{"compound": "Sn7MgO8", "space_group": "R3m, no. 160", "method": "rev-vdW-DF2", "unit cell volume (hexagonal axes, 48 atoms) [Å³]": 881.1}
{"compound": "ScNbB2", "space_group": "Pmn2_1, no. 31", "method": "PET-MAD-S 1.6 (machine-learned potential)", "volume of the conventional unit cell [Å³]": 97.10, "number of formula units Z": 2, "volume per atom [Å³]": 12.14}
{"compound": "SnGe", "space_group": "F-43m", "method": "GFN1-xTB (tight binding)", "conventional cell volume [Å³]": 226.3, "number of atoms in the cell": 8, "volume per atom [Å³]": 28.28}
{"compound": "LiPt2", "space_group": "Fd-3m, no. 227", "method": "WC", "unit cell volume (24 atoms) [Å³]": 398.3}